Computed values

With r2SCANh, we obtain for monoclinic Sm2MoO6 (C2/c) a unit-cell volume (Z = 8) of 967.7 Å³.
With DFT (PBEsol), we obtain for rhombohedral TiTaCN (R3m) a unit-cell volume (hexagonal axes) of 122.5 Å³ and a number of formula units Z of 3.
Calculations on tetragonal Ta8Pd (I4/mmm) with DFT (PBEsol) yield a unit-cell volume of 311.2 Å³ and a number of formula units Z of 2.
Calculations on cubic LiPdGa2 (Fm-3m) with PET-OMat-S (machine-learned potential) yield a unit-cell volume of 235.4 Å³ and a number of atoms in the cell of 16.